Computed values

crystal & space group & method & remark & result \\
\hline
amorphous Te-S-Ge (33 at.% S and 32 at.% Ge, balance Te) & - & r²SCAN+rVV10 & a learned potential made the glass & average Born dynamical charge of germanium 2.35 e; average Born dynamical charge of sulfur -1.88 e; average Born dynamical charge of tellurium -0.42 e \\
Zn$_{2}$AgNb & P4/mmm, No. 123 & DFT-r2SCAN & - & orbital-resolved DOS at E$_{F}$ for Nb 4d (eV⁻¹ per Nb atom) 0.79; orbital-resolved DOS at E$_{F}$ for Ag 4d (eV⁻¹ per Ag atom) 0.038; orbital-resolved DOS at E$_{F}$ for Zn 3d (eV⁻¹ per Zn atom) 0.011 \\